First-principles data

[r2SCAN+rVV10] monoclinic CuTiO2(SeO3) in P21/c, monoclinic: unit-cell volume = 392.0 Å³, number of atoms in the cell = 32
[r2SCAN+rVV10] monoclinic KCuRhBr6 in C2, monoclinic: unit-cell volume (Z = 2) = 528.8 Å³, volume per atom = 29.38 Å³
[DFT (PBEsol)] tetragonal Ba2PrRuO6 in P4/mmm, tetragonal: unit-cell volume = 145.3 Å³, number of atoms in the cell = 10
[MACE-MPA-0 (machine-learned potential)] Al2Zr2Se3S3 in Pm: unit-cell volume = 213.5 Å³, number of formula units Z = 1, volume per atom = 21.35 Å³